Simulation summary

Q: What does MS1 give for PdZr2Si2 (Immm, #71)?
A: The unit-cell volume (Z = 2) is 169.2 Å³.

Q: What does DFT (r2SCAN) give for NiMoAs2 (P21/m, #11)?
A: The unit-cell volume is 121.8 Å³ and the number of formula units Z is 2.

Task: estimate the DFT (r2SCAN) result for ordered Sn0.2Si0.8 (I41/amd, #141).
Answer: unit-cell volume 454.9 Å³ and number of atoms in the cell 20

Q: What does RPBE give for hexagonal lanthanum oxysulphide?
A: The unit-cell volume (Z = 1) is 102.9 Å³.

Q: What does DFT (r2SCAN) give for ScCo4Pd (P-6m2)?
A: The unit-cell volume is 83.46 Å³ and the number of formula units Z is 1.

Q: What does SevenNet-0 (machine-learned potential) give for Ba2H3Cl (P-3m1, #164)?
A: The unit-cell volume (6 atoms) is 126.6 Å³.

Q: What does HSEsol give for SrLiGeSe3 (P-31m, #162)?
A: The unit-cell volume is 299.6 Å³ and the number of atoms in the cell is 12.

Q: What does revPBE give for hexagonal niobium diboride?
A: The unit-cell volume (3 atoms) is 28.14 Å³.

Task: estimate the hybrid DFT (HSE06) result for SnHgCuAgS4 (I-4, #82).
Answer: unit-cell volume (16 atoms) 370.9 Å³ and volume per atom 23.18 Å³

Task: estimate the DFT-LDA result for IrKRb2F6 (Fm-3m, #225).
Answer: unit-cell volume 661.2 Å³ and number of formula units Z 4

Task: estimate the DFT (r2SCAN) result for CuBaAs (P-6m2, #187).
Answer: unit-cell volume 75.03 Å³ and number of atoms in the cell 3

Task: estimate the PBE+U result for Ca3InFeO6 (R-3c).
Answer: unit-cell volume (hexagonal axes, Z = 6) 844.8 Å³ and volume per atom 12.80 Å³

Q: What does DFT (r2SCAN) give for NiCoSi (Pnma, #62)?
A: The unit-cell volume (Z = 4) is 126.0 Å³.

Task: estimate the DFT (r2SCAN) result for MnY6Si2S14 (P3, #143).
Answer: unit-cell volume 477.2 Å³ and number of formula units Z 1

Q: What does MS2 give for AlZrSc2N (P4/mmm, #123)?
A: The unit-cell volume (5 atoms) is 86.18 Å³.

Task: estimate the r²SCAN+rVV10 result for MgHg2ZnSe4 (I-42m).
Answer: unit-cell volume 423.4 Å³ and number of atoms in the cell 16

Q: What does r²SCAN+rVV10 give for ordered RbI0.8Br0.2 (I4/m, #87)?
A: The unit-cell volume is 939.4 Å³ and the number of atoms in the cell is 20.

Task: estimate the DFT (r2SCAN) result for PbSc (P4/mmm, #123).
Answer: unit-cell volume 48.78 Å³ and number of atoms in the cell 2

Q: What does DFT (r2SCAN) give for SrCuSi (P63/mmc)?
A: The unit-cell volume is 135.7 Å³, the number of formula units Z is 2 and the volume per atom is 22.62 Å³.

Task: estimate the DFT (r2SCAN) result for Dy2SmNa3S6 (C2/m, #12).
Answer: unit-cell volume 550.8 Å³ and number of atoms in the cell 24

Task: estimate the hybrid DFT (HSE06) result for ferrous selenate (Cmcm, #63) (remark: not the ground state; doubtful: it relaxed to a cell whose proportions differ from the given one's by over 8%).
Answer: unit-cell volume 274.5 Å³, number of atoms in the cell 24 and volume per atom 11.44 Å³

Task: estimate the PET-OMat-S (machine-learned potential) result for Pt6PbSi2 (P-6).
Answer: unit-cell volume (Z = 1) 147.4 Å³

Task: estimate the LAK result for Ti2Hf2O (P4/mmm, #123).
Answer: unit-cell volume (Z = 1) 83.95 Å³

Q: What does BEEF-vdW give for Rh2TaW3 (Fmm2, #42)?
A: The unit-cell volume is 392.6 Å³, the number of atoms in the cell is 24 and the volume per atom is 16.36 Å³.

Task: estimate the RPBE+SOC result for PbScSe2I (I-4m2, #119).
Answer: unit-cell volume (Z = 2) 369.7 Å³

Task: estimate the DFT (PBEsol) result for PbSnTe2 (P4/mmm, #123).
Answer: unit-cell volume (Z = 1) 128.3 Å³

Task: estimate the PET-OMat-S+D3(BJ) (machine-learned potential) result for BiSbSeTe2 (R3m, #160).
Answer: unit-cell volume (hexagonal axes) 459.3 Å³ and number of atoms in the cell 15

Task: estimate the r²SCAN+rVV10 result for HgSrCs2Br6 (I4/m, #87).
Answer: unit-cell volume 738.0 Å³ and number of atoms in the cell 20

Task: estimate the PET-OMat-S (machine-learned potential) result for Cu2SiO3 (Imm2, #44).
Answer: unit-cell volume 132.9 Å³, number of atoms in the cell 12 and volume per atom 11.07 Å³

Q: What does DFT-LDA give for BeLiP (P63/mmc, #194)?
A: The unit-cell volume is 79.42 Å³, the number of atoms in the cell is 6 and the volume per atom is 13.24 Å³.

Q: What does PET-OMAD-S (machine-learned potential) give for Ba2Sb (I4/mmm, #139)?
A: The unit-cell volume (12 atoms) is 494.7 Å³ and the volume per atom is 41.23 Å³.

Task: estimate the DFT (r2SCAN) result for Nb2ZrO5 (P-1, #2).
Answer: unit-cell volume (Z = 4) 407.7 Å³